First-principles data

| compound | space group | functional | unit-cell volume (20 atoms) [Å³] |
|---|---|---|---|
| monoclinic Sc4Te5Se | #12 | r2SCAN+rVV10 | 569.2 |